Computed values

ordered Cd$_{0.5}$Zn$_{0.5}$SnO$_{2}$ (Pm, no. 6) / PBEsol (remark: doubtful) / one-third of the trace of the high-frequency dielectric tensor 10.46 / directionally averaged long-wavelength refractive index 3.234
Ca3Fe2O5Br2 (I4/mmm) / r²SCAN+U+rVV10 / Fe 3d PDOS per atom integrated over occupied states 5.7 / barycentre of the filled part of the Fe 3d band referenced to the valence band edge E$_{v}$ -5.48 eV / O 2p PDOS per atom integrated over occupied states 5.3 / barycentre of the filled part of the O 2p band referenced to the valence band edge E$_{v}$ -2.81 eV / Br 4p PDOS per atom integrated over occupied states 5.7 / barycentre of the filled part of the Br 4p band referenced to the valence band edge E$_{v}$ -2.24 eV
ZnO (zinc oxide), Li–N complex (Li$_\text{Zn}$–N$_\text{O}$) / PBE0 (remark: Li_Zn probably holds its hole too weakly here) / E$_{bind}$ (energy cost of separating the pair) for (Li$_\text{Zn}$-N$_\text{O}$)′ from Li$_\text{Zn}$′ + N$_\text{O}^{×}$ 0.29 eV
CuPuSe$_{3}$Tl (Cmcm, no. 63) / r²SCAN+rVV10 / Pu 5f PDOS per atom integrated over occupied states 5.1 / barycentre of the filled part of the Pu 5f band referenced to the valence band edge E$_{v}$ -1.36 eV / Se 4p PDOS per atom integrated over occupied states 4.4 / barycentre of the filled part of the Se 4p band referenced to the valence band edge E$_{v}$ -2.51 eV
Al$_{3}$Pt$_{2}$ (P$\bar{3}$m1, no. 164), (0001)-oriented surface, Al-terminated, with Pt beneath / r2SCAN / work function 4.30 eV
film of AgBr(110) on ZnSe(110), lattice match 2 / r²SCAN+rVV10 with HSE06 band edges / valence band lineup (film measured from the substrate) -0.314 eV / conduction band lineup (film measured from the substrate) -0.711 eV
Cu$_{2}$LaS$_{4}$Y (P$\bar{3}$m1, no. 164), +1.5% biaxial strain in the (11-20) plane / r2SCAN / (11$\bar{2}$0) out-of-plane strain -1.637 %
Chevrel-phase lanthanum molybdenum sulfide / r2SCAN / vib. free energy (50 K) 44 meV/atom / vib. free energy (100 K) 42 meV/atom / vib. free energy (200 K) 29 meV/atom / vib. free energy (298 K) 7 meV/atom / vib. free energy (600 K) -101 meV/atom / vib. free energy (1000 K) -304 meV/atom
AuCsO (I4/mmm, no. 139), at 300 K / r²SCAN+rVV10 / lattice contribution to the thermal conductivity parallel to a 1.4 W/m-K / κ$_{ph}$ ∥ b 1.4 W/m-K / lattice part of the thermal conductivity along c 1.8 W/m-K
Pd$_{4}$TiZn$_{3}$ (Pmma, no. 51) / r2SCAN / ε′(633 nm) 2.7 / imaginary part of the dielectric function at 633 nm 24
NiMn2N2 (C2/m) / r2SCAN / partial DOS of Ni 3d states at E$_{F}$ per eV and Ni atom 0.87 / partial DOS of Mn 3d states at E$_{F}$ per eV and Mn atom 0.48 / partial DOS of N 2p states at E$_{F}$ per eV and N atom 0.25
wurtz-stannite Ag$_{2}$MnS$_{4}$Sn / r2SCAN / formation energy -0.53 eV per atom
CsOsO3N (Pnma) / r2SCAN / elastic stiffness constant C$_{44}$ 0.5 GPa / elastic stiffness constant C$_{55}$ 8.0 GPa / elastic stiffness constant C$_{66}$ 10.8 GPa
C7H5AgN2 (P21/c) / r²SCAN+rVV10 / elastic stiffness constant C$_{44}$ 10.3 GPa / elastic stiffness constant C$_{55}$ 18.5 GPa / elastic stiffness constant C$_{66}$ 12.8 GPa / elastic stiffness constant C$_{15}$ 7.1 GPa / elastic stiffness constant C$_{25}$ 0.8 GPa / elastic stiffness constant C$_{35}$ 32.1 GPa
Al$_{10}$LaRu$_{2}$ (Cmcm, no. 63) / r2SCAN / ε$_{2}$ at 3 eV excluding the intraband (Drude) term 20 / ε$_{2}$ at 5 eV excluding the intraband (Drude) term 11
Al$_{2}$O$_{9}$Sr$_{3}$Zr (P$\bar{3}$m1, no. 164) / r2SCAN / mean Sr Bader volume 15.6 Å^3 / mean Al Bader volume 3.1 Å^3 / mean Zr Bader volume 9.5 Å^3 / mean O Bader volume 13.1 Å^3
ilmenite cadmium titanate, at 300 K / r2SCAN / lattice contribution to the thermal conductivity along a within one grain of size 100 nm 4.0 W/m-K / lattice thermal conductivity along the b axis within a single 100 nm grain 4.0 W/m-K / c-axis lattice thermal conductivity of a single 100 nm grain 3.4 W/m-K
HfS$_{3}$(001) deposited on Zn$_{2}$PN$_{3}$(100) / r²SCAN+rVV10 / ideal work of separation (W$_{sep}$) 0.46 J/m2 / shortest film–substrate distance 2.72 Å / interface dipole -0.62 eV
B$_{4}$IrLa$_{2}$Ru$_{4}$ (Fmmm, no. 69) / r2SCAN / partial DOS of La 5d states at E$_{F}$ per eV and La atom 0.47 / partial DOS of La 4f states at E$_{F}$ per eV and La atom 0.094 / partial DOS of Ru 4d states at E$_{F}$ per eV and Ru atom 0.82 / partial DOS of Ir 5d states at E$_{F}$ per eV and Ir atom 0.39 / partial DOS of B 2p states at E$_{F}$ per eV and B atom 0.29
S$_{6}$Se$_{4}$Sn$_{3}$Ta$_{2}$ (P3m1, no. 156) / r²SCAN+rVV10 / volume 22.8 Å³/atom
CuNb$_{4}$Sn (I422, no. 97), on the lattice of Nb4CuGa / SevenNet-0 (machine-learned potential) / wavenumber of the lowest-lying optical phonon at the Brillouin zone centre (negative if imaginary) 75.51 cm⁻¹
ScNbO4 (C2/c), on the lattice of LuNbO4 / r2SCAN / ε$_{s}$ 36.1
O$_{2}$SSr$_{2}$TeZn$_{2}$ (P3m1, no. 156) / r2SCAN / shortest Zn–O distance 1.89 Å / shortest Sr–O distance 2.43 Å / shortest Zn–S distance 2.47 Å / shortest Zn–Te distance 2.62 Å
interface of Ge$_{1-x}$Sn$_{x}$ (x = 0.03125) with ZnSe$_{1-x}$Te$_{x}$ (x = 0.25), strained to GaAs (110) / HSE06+SOC (remark: this method failed a lab check: barrier for electrons) / conduction band lineup (second layer measured from the first layer) 0.218 eV
LaIr3 (R-3m) / r²SCAN+rVV10 / net magnetization 0.00 μ_B/atom
CaPd$_{9}$Ti$_{2}$ (P4/mmm, no. 123) / r2SCAN / size of the Ti NMR quadrupolar coupling C$_{Q}$ 0.946 MHz / highest NQR transition frequency for Ti 0.203 MHz
ordered Hf$_{0.5}$Zr$_{0.5}$As (P6$_{3}$mc, no. 186) / r2SCAN / shear modulus of elasticity 71.8 GPa / Young's modulus 182 GPa / Poisson coefficient 0.27 / density ρ 8.65 g cm⁻³ / bulk modulus 130 GPa / universal elastic anisotropy (A$_{U}$) 0.94
C$_{3}$H$_{5}$N$_{5}$ (P2$_{1}$/c, no. 14) / HSE06 / calculated E$_{gap}$ 4.92 eV
Fe$_{4}$ReY (F$\bar{4}$3m, no. 216) / r2SCAN / volume 14.5 Å³/atom
Sc3Ir2In3 (P-62m) / r2SCAN / color coordinate L* 80 / redness (a*) -1 / colour coordinate b* 7 / C* value in CIELAB color space 7
Mg2Mo3O8 (P63mc) / r2SCAN / E$_{hull}$ 0.0 meV/atom / cohesive energy per atom 5.74 eV per atom / density ρ 5.42 g cm⁻³
K3TlU2Se6 (C2/m) / r²SCAN+rVV10 / net magnetization 0.33 μ_B/atom